At the PET-OMat-S (machine-learned potential) level, Ag2RhTi (I4/mmm) (at 1.5 GPa) (remark: without LO-TO splitting) shows a highest Γ-point phonon frequency of 225 cm-1.
According to PBEsol, Sc3LuN4 (P-6m2) (remark: without LO-TO splitting) has a highest Γ-point phonon frequency of 613 cm-1.
At the r2SCAN+rVV10 level, Sr6Se5 (C2/m) (remark: without LO-TO splitting) shows a highest Γ-point phonon frequency of 163 cm-1.
At the HSE06 level, chalcopyrite cadmium germanium diphosphide (-1% (110) biaxial strain) (remark: without LO-TO splitting) shows a highest Γ-point phonon frequency of 401 cm-1.
According to MACE-MPA-0 (machine-learned potential), Hf8Ta (I4/mmm) (remark: without LO-TO splitting) has a highest Γ-point phonon frequency of 111 cm-1.
According to r2SCAN+rVV10, SnMgCu2Te4 (I-42m) (remark: without LO-TO splitting) has a highest Γ-point phonon frequency of 275 cm-1.
According to PET-MAD-S 1.6 (machine-learned potential), TiNbSnC (P63mc) (remark: without LO-TO splitting) has a highest Γ-point phonon frequency of 582 cm-1.
At the HSE06 level, CrV4 (I4/m) (remark: without LO-TO splitting) shows a highest Γ-point phonon frequency of 283 cm-1.